DFT results

Calculations on trigonal Ti4O in P312 with r2SCAN meta-GGA yield a unit-cell volume of 215.1 Å³ and a number of formula units Z of 3.
With r2SCAN meta-GGA, we obtain for triclinic Fe4Ni5Rh2 in P-1 a unit-cell volume (Z = 1) of 129.9 Å³.
With HSEsol, we obtain for CsCuHgSiS4 in I212121 a unit-cell volume of 911.0 Å³ and a number of formula units Z of 4.
Calculations on rhombohedral Li2PdPtH6 in R-3 with r2SCAN meta-GGA yield a unit-cell volume (hexagonal axes) of 257.4 Å³, a number of formula units Z of 3 and a volume per atom of 8.580 Å³.
With HSE06 hybrid DFT, we obtain for orthorhombic Ca2Pd2Mg in Immm a unit-cell volume (Z = 2) of 230.6 Å³.
Calculations on rhombohedral ordered Ba0.8Sr0.2H2 in R-3m with r2SCAN meta-GGA yield a unit-cell volume (hexagonal axes) of 912.1 Å³ and a number of atoms in the cell of 45.
With r2SCAN meta-GGA, we obtain for hexagonal Ga3N2As in P63mc a unit-cell volume of 176.3 Å³ and a number of formula units Z of 2.
Calculations on Mg2RuGa3 in R-3m with DFT (PBEsol) yield a unit-cell volume (hexagonal axes) of 293.0 Å³ and a number of formula units Z of 3.
Calculations on V2TaNbO8 in Immm with DFT (PBE) yield a unit-cell volume of 269.2 Å³, a number of atoms in the cell of 24 and a volume per atom of 11.22 Å³.
Calculations on NiAs-type IrSn in P63/mmc with DFT (PBE) yield a unit-cell volume of 79.26 Å³, a number of formula units Z of 2 and a volume per atom of 19.81 Å³.
With r2SCAN meta-GGA, we obtain for Nb9Se in C2/m a unit-cell volume of 719.6 Å³ and a number of atoms in the cell of 40.
With r2SCAN+U, we obtain for monoclinic TlYCo2O6 in P21/m a unit-cell volume of 206.0 Å³ and a number of formula units Z of 2.
Calculations on rhombohedral AlB3As4 in R3m with MACE-MPA-0 (machine-learned potential) yield a unit-cell volume (hexagonal axes, Z = 3) of 379.4 Å³.
Calculations on tetragonal Fr2MnI5Cl in I4mm with DFT (PBEsol) yield a unit-cell volume (18 atoms) of 703.2 Å³ and a volume per atom of 39.07 Å³.
With DFT-LDA, we obtain for hexagonal MoSSe in P-6m2 a unit-cell volume of 108.3 Å³, a number of formula units Z of 2 and a volume per atom of 18.05 Å³.
Calculations on trigonal AlGeSb in P-3m1 with DFT (PBEsol) yield a unit-cell volume of 165.1 Å³ and a number of atoms in the cell of 6.
With r2SCAN+rVV10, we obtain for rhombohedral Ca2AuO2Cl in R-3m a unit-cell volume (hexagonal axes, 18 atoms) of 334.6 Å³.
With r2SCAN meta-GGA, we obtain for Ti4Pd4Zn in I4/mmm a unit-cell volume of 274.7 Å³ and a number of atoms in the cell of 18.
Calculations on fcc iridium with DFT (PBEsol) yield a unit-cell volume of 56.19 Å³ and a number of atoms in the cell of 4.
Calculations on tetragonal Cu4(SO4)Se in P4/nbm with r2SCAN+rVV10 yield a unit-cell volume of 271.0 Å³, a number of formula units Z of 2 and a volume per atom of 13.55 Å³.
Calculations on hexagonal NbVN2 in P-6 with PET-OMat-S (machine-learned potential) yield a unit-cell volume of 119.0 Å³ and a number of atoms in the cell of 12.
With r2SCAN meta-GGA, we obtain for rhombohedral Pt2AgAu in R-3m a unit-cell volume (hexagonal axes, Z = 3) of 194.0 Å³ and a volume per atom of 16.17 Å³.
Calculations on monoclinic NiMo6Te6 in C2/m with r2SCAN+rVV10 yield a unit-cell volume (Z = 2) of 633.9 Å³.
Calculations on delafossite CuGaO2 in R-3m with DFT (PBEsol) yield a unit-cell volume (hexagonal axes) of 130.7 Å³ and a number of formula units Z of 3.